Q: What does PW91 give for SiMoN$_2$F$_4$ in #38 (in the GeMoN$_2$F$_4$ lattice) (remark: doubtful)?
A: The effective mass of electrons is 2.62 mₑ.

Task: estimate the r²SCAN result for GaAlN2 in P3m1 (-1% biaxial strain in the (11-20) plane).
Answer: effective mass of electrons 0.25 mₑ

Task: estimate the PBE result for cubic K2SiF6 in Fm-3m.
Answer: effective mass of electrons 0.57 mₑ

Task: estimate the r²SCAN result for 3C-SiC in F-43m (+1% uniaxial strain along [110]).
Answer: effective mass of electrons 0.30 mₑ
Experimentally, unstrained SiC (zincblende, F-43m) has an electron mass of 0.31 m_e.

Q: What does r²SCAN give for AlBP2 in P3m1 (+1% biaxial strain in the (11-20) plane, other dimensions held)?
A: The effective mass of electrons is 0.29 mₑ.

Q: What does PBEsol give for W$_4$InScCu$_2$O$_{16}$ in #5 (remark: doubtful)?
A: The effective mass of electrons is 1.63 mₑ.

Q: What does LDA give for alpha-quartz SiO$_2$ in #152?
A: The effective mass of electrons is 0.60 mₑ.
Measurements on SiO2 (amorphous) find an electron mass of 0.5 m_e (film, tunnelling effective mass, thermally grown thin oxide, Fowler-Nordheim tunnelling).

Task: estimate the rSCAN result for LaKTe$_2$ in #166.
Answer: effective mass of electrons 0.58 mₑ